First-principles data

formula & symmetry & method & remark & result \\
\hline
TaCuAl & Imma & HSE06 & - & unit cell volume 173.4 Å³; number of atoms in the cell 12; volume per atom 14.45 Å³ \\
Ti3Ni2Ga & P4/mmm & r²SCAN & - & cell volume (6 atoms) 84.65 Å³ \\
fcc Ag & - & GGA-PBE & - & unit cell volume (4 atoms) 71.18 Å³; volume per atom 17.80 Å³ \\
Sn3N4 & I-43d & MACE-MPA-0 (machine-learned potential) & - & unit cell volume (28 atoms) 433.7 Å³ \\
HoInSnCl6 & P312 & r2SCAN+rVV10 & - & unit cell volume (Z = 1) 283.6 Å³; volume per atom 31.51 Å³ \\
Cr5Al & P4/mmm & GGA-PBEsol & doubtful & cell volume (Z = 1) 71.42 Å³ \\
W3Mo & I4/mmm & PET-OMat-S (machine-learned potential) & - & conventional cell volume 257.2 Å³; number of formula units Z 4 \\
β-SrCN2 & R-3m & LDA & - & cell volume V (hexagonal axes) 194.8 Å³; number of formula units Z 3; volume per atom 16.23 Å³ \\
LuSb5TeO12 & P1 & r2SCAN+D3(BJ) & - & cell volume V 275.9 Å³; number of atoms in the cell 19 \\
Zr3TiPt2 & Fd-3m & r²SCAN & - & unit cell volume (96 atoms) 1849 Å³ \\
cubic BaZrO3 & Pm-3m & optB88-vdW & - & cell volume V (5 atoms) 76.12 Å³ \\
Zr2Rh3Ga9 & Cmcm & r²SCAN & - & unit cell volume (56 atoms) 877.5 Å³ \\
SnSiO4 & R3m & HSE06 & doubtful: the cells may differ in a second way, such as a distortion that only some of them made, so their differences needn't come from the stated change & volume of the unit cell (hexagonal axes, 72 atoms) 1387 Å³ \\
Hf3Ni4Si4 & Immm & r²SCAN & - & cell volume 303.6 Å³; number of formula units Z 2; volume per atom 13.80 Å³ \\
CrMn3Ni2 & Amm2 & r2SCAN+rVV10 & - & cell volume V 125.5 Å³; number of atoms in the cell 12 \\
HgVO3 & P-1 & r2SCAN+rVV10 & - & cell volume (10 atoms) 140.3 Å³ \\
HfZr2S4Se2 & Cm & r2SCAN+D3(BJ) & - & unit cell volume 424.8 Å³; number of formula units Z 2 \\
Mg3Ag12Hg3Ga2 & R32 & r²SCAN & - & unit cell volume (hexagonal axes) 1094 Å³; number of atoms in the cell 60; volume per atom 18.23 Å³ \\
Zr3ScCo8Al4 & Pm-3m & HSE12s & doubtful & conventional cell volume 248.2 Å³; number of atoms in the cell 16 \\
delafossite CuRhO2 & R-3m & SevenNet-l3i5 (machine-learned potential) & - & cell volume (hexagonal axes, 12 atoms) 145.9 Å³ \\
Ga7As4Sb3 & R3 & GGA-PBEsol & - & volume of the unit cell (hexagonal axes) 1082 Å³; number of formula units Z 3 \\
D022 VPd3 & I4/mmm & GGA-PBEsol & - & cell volume (8 atoms) 112.5 Å³ \\
NbCdBr4 & C2/m & vdW-DF3-opt1 & - & cell volume (Z = 2) 327.3 Å³ \\
CeNiAlSn3 & Cmcm & GGA-PBEsol & - & unit cell volume 507.2 Å³; number of formula units Z 4 \\
Ti2TaC2 & P-3m1 & GGA-PBEsol & - & volume of the conventional unit cell 60.55 Å³; number of atoms in the cell 5 \\
BaIrP & P213 & r²SCAN & - & volume of the unit cell 274.8 Å³; number of atoms in the cell 12; volume per atom 22.90 Å³ \\
Rb7AgCrMo7Sb8O48 & Cm & r²SCAN & - & unit-cell volume 2193 Å³; number of atoms in the cell 144; volume per atom 15.23 Å³ \\
Ta6Zn2GaAl3 & C2 & HSE06 & - & unit cell volume 391.9 Å³; number of formula units Z 2; volume per atom 16.33 Å³ \\
BaPdBi2 & Cmcm & HISS & - & conventional cell volume (16 atoms) 489.8 Å³; volume per atom 30.61 Å³ \\
tetragonal MoO2 & - & GGA-PBEsol & - & cell volume V 67.66 Å³; number of formula units Z 2 \\
VGaO2 & R-3m & r2SCAN+rVV10 & - & unit cell volume (hexagonal axes) 128.4 Å³; number of atoms in the cell 12; volume per atom 10.70 Å³ \\
NbS2I2 & C2/m & r2SCAN+rVV10 & - & cell volume (Z = 4) 579.6 Å³; volume per atom 28.98 Å³ \\